Simulation summary

Calculations on the (001) facet of gadolinium ditelluride (GdTe$_2$) in No. 129 (terminated by Te over Gd) with r²SCAN+rVV10 yield an E$_{surf}$ of 0.57 J/m2. Calculations on the Na$_{\mathrm{Ca}}$–V$_{\mathrm{Ca}}$ pair in cubic calcium fluoride with r2SCAN yield a complex binding energy ((Na$_{\mathrm{Ca}}$-V$_{\mathrm{Ca}}$)[-2] formed from Na$_{\mathrm{Ca}}$[-1] + V$_{\mathrm{Ca}}$[-1], positive if bound) of -0.20 eV. With HSE06, we obtain for Mg$_2$VO$_3$ in No. 164 an ε$_∞$ of 3.73, a real part of the refractive index of 1.93, a refractive index anisotropy (Δn) of 0.127, a reflectance R (hν < E$_g$) of 0.101 and an electronic polarizability α$_e$ of 6.51 Å³ per formula unit. With r²SCAN+rVV10 with HSE06 band edges, we obtain for tetragonal NbAs(101) on defect chalcopyrite ZnAl$_2$Te$_4$(100) (remark: this method failed a lab check: a barrier's change between two metals on one substrate) an electron barrier height of 1.40 eV and a hole barrier height of 0.80 eV. Calculations on Cs4Rb3NaF8 in R-3m with r2SCAN yield a m$_h$* (ab plane) of 4.1 m_e and a m$_h$* along c of 4.1 m_e. With PBEsol, we obtain for B$_4$PAsSb$_2$ in No. 38 a V/N of 15.1 A^3/atom. Calculations on C$_9$H$_{18}$N$_4$O$_2$ in No. 2 with r²SCAN+rVV10 yield an energy above the hull (EAH) of 130 meV atom⁻¹, a cohesive energy per atom of 4.40 eV atom⁻¹ and a D$_{calc}$ of 1.39 g/cm³. With rev-vdW-DF2, we obtain for ordered TaGe$_{0.25}$Sn$_{0.75}$ in No. 215 a frequency of the lowest Γ-point optical mode (negative values denote imaginary frequencies) of -51.23 1/cm. With r2SCAN, we obtain for Y2ThRu3 in P-3m1 a density of states at the Fermi level of 0.51 per eV per atom. With r²SCAN+U shifted to the HSE06 gap, we obtain for MgCoP2O7 in P21/c a refractive index n for 589 nm light polarised at 7° to the c axis of 1.66, a principal refractive index at 589 nm (axis close to the bc-plane normal) of 1.67 and an index of refraction along b at a wavelength of 589 nm of 1.68. Calculations on Cmm2 V2MoO8(010) on P63/mmc WS2(0001) with r²SCAN+rVV10 with HSE06 band edges yield a VBM of V$_2$MoO$_8$ relative to WS$_2$ of -1.75 eV and a CBM of V$_2$MoO$_8$ relative to WS$_2$ of -1.31 eV. With r2SCAN, we obtain for manganese diboride (MnB$_2$) in No. 59 an unscreened Drude plasma frequency ħω_p of 2.18 eV, an α$_s$ (opaque sample) of 53 %, a visible transmittance T$_{vis}$ at a film thickness of 10 nm of 23 % and a mean interband ε″ (800–2500 nm) of 21. Calculations on Na$_8$Ti$_5$O$_{14}$ in No. 2 with HSE06 yield a computed bandgap of 5.33 eV. Calculations on Ca5STe4 in I-4m2 with PET-OMAD-S (machine-learned potential) yield a frequency of the lowest Γ-point optical mode (negative values denote imaginary frequencies) of 24.55 1/cm. Calculations on SnNb$_4$Se$_8$ in No. 12 with r²SCAN+rVV10 yield an electron occupation of the 5s subshell per tin atom of 1.9, a band center ε_5s − E$_F$ of occupied Sn states of -6.36 eV, an electron occupation of the 5p subshell per tin atom of 1.7, an electron occupation of the 4d subshell per niobium atom of 4.2, a band center ε_4d − E$_F$ of occupied Nb states of -2.62 eV and an electron occupation of the 4p subshell per selenium atom of 4.3. With AM05, we obtain for B$_5$P$_2$As$_2$Sb in No. 44 (remark: doubtful: it includes the strain energy of another functional's geometry) an E$_{form}$ of -0.05 eV atom⁻¹. With r²SCAN+rVV10, we obtain for orthorhombic BaMgF$_4$(010) covered by orthorhombic PtSi(011) a shortest nearest-neighbor distance across the interface of 1.75 Å and a potential step due to the interface dipole of 1.85 eV. Calculations on NiP$_2$TeO$_8$ in No. 11 with r²SCAN+U yield an electron effective mass of 40.00 m_e. Calculations on CaUGe$_2$O$_7$ in No. 5 with r²SCAN+U yield an electron effective mass of 14.00 m_e. With LAK, we obtain for 1T-titanium diselenide an average DOS within approximately ±0.4 eV of the Fermi level of 0.254 states/eV per atom. With HSE12s, we obtain for MgRh$_5$ in No. 155 (-2.4% (0001) biaxial strain) an average DOS within approximately ±0.2 eV of the Fermi level of 0.974 states/eV per atom, a ΔE vs. the undeformed cell of 23.12 meV atom⁻¹ and an average in-plane stress (tensile positive) of -11.52 GPa. Calculations on amorphous Ge78Pb22 oxide with r²SCAN with HSE06's shift (remark: a learned potential made the glass) yield a computed Tauc gap of 4.033 eV and a RI at 633 nm of 1.828. With r²SCAN + SOC, we obtain for mobile electrons in Ba$_3$TiO$_5$ in No. 140 a Seebeck coefficient α for a doping density of 1e+18/cm³ at 600 K of -714 μV K⁻¹, a Seebeck coefficient α for a doping density of 1e+19/cm³ at 600 K of -516 μV K⁻¹, a Seebeck coefficient α for a doping density of 1e+20/cm³ at 600 K of -319 μV K⁻¹ and a Seebeck coefficient α for a doping density of 1e+21/cm³ at 600 K of -130 μV K⁻¹. Calculations on the (101) surface of SmPt2Si2 in P4/nmm (ending in 2 Sm over PtSi) with r2SCAN yield a work function Φ of 2.40 eV.